Computed values

Ba3Sr2Pt2 in C2/m by r²SCAN → bare intraband plasma frequency ħω_p 2.05 eV, smallest principal Drude plasma energy ħω_p 1.80 eV, lowest plasmon frequency 7.04 eV, plasmonic figure of merit −ε′/ε″ at 633 nm 0.54, solar absorptance of an opaque sample 47 %, visible light transmittance of a 10 nm film 52 %